First-principles data

HSE06 gives elpasolite Rb₂NaBiF₆ a unit cell volume of 747.6 Å³ and a number of atoms in the cell of 40.
PBEsol predicts that Mn₅B₂Ga (I4/mcm) has a unit cell volume (32 atoms) of 318.0 Å³.